Calculated properties

| compound | symmetry | method | result |
|---|---|---|---|
| Bi2Ag2La | Cmcm | r2SCAN+rVV10 | unscreened plasma energy of the conduction electrons 4.34 eV; smallest principal Drude plasma energy ħω_p 1.92 eV; lowest volume plasmon energy Ep 11.45 eV; percentage of solar radiation absorbed by an opaque slab 43 %; visible light transmittance of a 10 nm film 25 %; spectral extent of optical hyperbolicity 0.00 eV |
| Mn3V5 | P4/mmm | r2SCAN | unscreened plasma energy of the conduction electrons 4.28 eV; smallest principal Drude plasma energy ħω_p 3.06 eV; lowest volume plasmon energy Ep 10.30 eV; percentage of solar radiation absorbed by an opaque slab 40 %; visible light transmittance of a 10 nm film 17 %; spectral extent of optical hyperbolicity 0.00 eV |
| PdZr2Hf | P4/mmm | r2SCAN | unscreened plasma energy of the conduction electrons 3.99 eV; smallest principal Drude plasma energy ħω_p 3.70 eV; lowest volume plasmon energy Ep 13.79 eV; plasmonic figure of merit −ε′/ε″ at 633 nm 0.38; percentage of solar radiation absorbed by an opaque slab 37 %; visible light transmittance of a 10 nm film 21 % |
| ZnCuPt | P3m1 | r2SCAN | unscreened plasma energy of the conduction electrons 6.74 eV; smallest principal Drude plasma energy ħω_p 5.62 eV; lowest volume plasmon energy Ep 14.27 eV; plasmonic figure of merit −ε′/ε″ at 633 nm 0.41; percentage of solar radiation absorbed by an opaque slab 36 %; visible light transmittance of a 10 nm film 28 % |
| Cd4Sr2Ba | Immm | r2SCAN | unscreened plasma energy of the conduction electrons 3.42 eV; smallest principal Drude plasma energy ħω_p 3.08 eV; lowest volume plasmon energy Ep 8.08 eV; plasmonic figure of merit −ε′/ε″ at 633 nm 1.2; percentage of solar radiation absorbed by an opaque slab 33 %; visible light transmittance of a 10 nm film 48 % |
| Al2Au4CuLa | R-3m | r2SCAN | unscreened plasma energy of the conduction electrons 5.33 eV; smallest principal Drude plasma energy ħω_p 3.29 eV; lowest volume plasmon energy Ep 12.11 eV; plasmonic figure of merit −ε′/ε″ at 633 nm 0.67; percentage of solar radiation absorbed by an opaque slab 31 %; visible light transmittance of a 10 nm film 29 % |
| Y6AlS5 | C2/m | r2SCAN | unscreened plasma energy of the conduction electrons 4.18 eV; smallest principal Drude plasma energy ħω_p 4.03 eV; lowest volume plasmon energy Ep 15.11 eV; plasmonic figure of merit −ε′/ε″ at 633 nm 0.10; percentage of solar radiation absorbed by an opaque slab 50 %; visible light transmittance of a 10 nm film 48 % |
| GaCuHf | P-6m2 | r2SCAN | unscreened plasma energy of the conduction electrons 2.88 eV; smallest principal Drude plasma energy ħω_p 2.05 eV; lowest volume plasmon energy Ep 14.27 eV; plasmonic figure of merit −ε′/ε″ at 633 nm 0.08; percentage of solar radiation absorbed by an opaque slab 47 %; visible light transmittance of a 10 nm film 29 % |
| Sn2Pd2Mg3 | C2/m | r2SCAN | unscreened plasma energy of the conduction electrons 5.01 eV; smallest principal Drude plasma energy ħω_p 4.32 eV; lowest volume plasmon energy Ep 13.34 eV; plasmonic figure of merit −ε′/ε″ at 633 nm 0.15; percentage of solar radiation absorbed by an opaque slab 39 %; visible light transmittance of a 10 nm film 20 % |
| GaIr5Mg2Si2 | P4/mbm | r2SCAN | unscreened plasma energy of the conduction electrons 4.19 eV; smallest principal Drude plasma energy ħω_p 2.83 eV; lowest volume plasmon energy Ep 20.64 eV; plasmonic figure of merit −ε′/ε″ at 633 nm 0.11; percentage of solar radiation absorbed by an opaque slab 42 % |
| GaNiZr4 | I422 | r2SCAN | unscreened plasma energy of the conduction electrons 2.86 eV; smallest principal Drude plasma energy ħω_p 2.46 eV; lowest volume plasmon energy Ep 16.78 eV; plasmonic figure of merit −ε′/ε″ at 633 nm 0.31; percentage of solar radiation absorbed by an opaque slab 36 %; visible light transmittance of a 10 nm film 25 % |
| Ga4PdIr3Sr2 | P-4m2 | r2SCAN | unscreened plasma energy of the conduction electrons 3.72 eV; smallest principal Drude plasma energy ħω_p 3.07 eV; lowest volume plasmon energy Ep 13.02 eV; plasmonic figure of merit −ε′/ε″ at 633 nm 0.28; percentage of solar radiation absorbed by an opaque slab 38 %; visible light transmittance of a 10 nm film 25 % |
| Cu2Pd9W | P4/mmm | r2SCAN | unscreened plasma energy of the conduction electrons 3.55 eV; smallest principal Drude plasma energy ħω_p 3.35 eV; lowest volume plasmon energy Ep 8.32 eV; plasmonic figure of merit −ε′/ε″ at 633 nm 0.39; percentage of solar radiation absorbed by an opaque slab 33 %; visible light transmittance of a 10 nm film 18 % |
| PtFe4W | F-43m | r2SCAN | unscreened plasma energy of the conduction electrons 3.59 eV; lowest volume plasmon energy Ep 17.15 eV; percentage of solar radiation absorbed by an opaque slab 38 %; visible light transmittance of a 10 nm film 15 %; average interband dielectric loss factor ε″ over the 800–2500 nm band 53 |
| AuZrTe2 | Amm2 | r2SCAN+rVV10 | unscreened plasma energy of the conduction electrons 4.43 eV; smallest principal Drude plasma energy ħω_p 1.44 eV; lowest volume plasmon energy Ep 16.67 eV; percentage of solar radiation absorbed by an opaque slab 50 %; visible light transmittance of a 10 nm film 33 %; spectral extent of optical hyperbolicity 0.55 eV |
| Ga3Zn3CuPd2 | P-62m | r2SCAN | unscreened plasma energy of the conduction electrons 5.99 eV; smallest principal Drude plasma energy ħω_p 5.46 eV; lowest volume plasmon energy Ep 13.73 eV; plasmonic figure of merit −ε′/ε″ at 633 nm 0.47; percentage of solar radiation absorbed by an opaque slab 29 %; visible light transmittance of a 10 nm film 17 % |